Ba2Mg2TeSe3 (Pm); LDA; mean electron mass 0.20 electron masses
PbSe<sub>3</sub>TeZn<sub>3</sub> (Pmm2, No. 25); r2SCAN; mean electron mass 0.51 electron masses
Sc<sub>2</sub>Se<sub>3</sub> (P-3m1, No. 164); HSE06+D3(BJ); mean electron mass 0.52 electron masses
HfLu<sub>2</sub>MgO<sub>6</sub> (R-3, No. 148); r²SCAN+D3(BJ)-ATM; mean electron mass 0.50 electron masses
ordered YCl<sub>1.5</sub>I<sub>1.5</sub> (P-6, No. 174); HSE06; mean electron mass 0.86 electron masses
Sn2TaSb3O12 (P1); HSE06; mean electron mass 0.50 electron masses
Sr2SBr2 (R-3m); rVV10; mean electron mass 0.72 electron masses
wolframite InNbO<sub>4</sub>; HSE06 with spin-orbit coupling where it matters, over all directions; mean electron mass 1.41 electron masses
C4H4N6O4 (P21/c); r²SCAN+rVV10; mean electron mass 3.30 electron masses
AuBaSbTe<sub>3</sub> (P2<sub>1</sub>/m, No. 11); r²SCAN+rVV10; mean electron mass 0.28 electron masses
AgAs<sub>3</sub>O<sub>12</sub>Ti<sub>2</sub> (R-3c, No. 167); r2SCAN; mean electron mass 4.80 electron masses
Cl<sub>6</sub>Rb<sub>3</sub>Y (R-3, No. 148); r²SCAN+D3(BJ)-ATM; mean electron mass 0.71 electron masses
Cl<sub>8</sub>Hg<sub>3</sub>Rb<sub>2</sub> (C2/m, No. 12); r²SCAN+rVV10; mean electron mass 0.68 electron masses
Ga<sub>2</sub>Se<sub>3</sub> (P6<sub>1</sub>, No. 169), +1% biaxial strain in the (10-10) plane; PBEsol; mean electron mass 0.13 electron masses
Ce<sub>2</sub>Na<sub>3</sub>Se<sub>6</sub>Y (C2/m, No. 12); r²SCAN+rVV10; mean electron mass 2.20 electron masses
BeCaHP (P3m1, No. 156); r2SCAN; mean electron mass 0.54 electron masses
Fr<sub>2</sub>In<sub>4</sub>O<sub>7</sub> (P-31m, No. 162); r2SCAN; mean electron mass 0.23 electron masses
BaMg<sub>3</sub>Te<sub>4</sub> (P4/mmm, No. 123); r2SCAN; mean electron mass 0.22 electron masses
YVS3 (Pnma); r2SCAN; mean electron mass 2.70 electron masses
InGeS3 (P-31m); r²SCAN+rVV10; mean electron mass 0.21 electron masses
HTaTe<sub>2</sub> (R3m, No. 160); r²SCAN+rVV10; mean electron mass 0.47 electron masses
Ba<sub>6</sub>S<sub>5</sub>Se (C2/m, No. 12); r²SCAN+rVV10; mean electron mass 0.44 electron masses
BaMn<sub>2</sub>O<sub>8</sub>V<sub>2</sub> (I4<sub>1</sub>/acd, No. 142); r²SCAN+U; mean electron mass 21.00 electron masses
Mg<sub>3</sub>Se<sub>5</sub>Sn<sub>3</sub>Te (P3m1, No. 156); PBEsol; mean electron mass 0.66 electron masses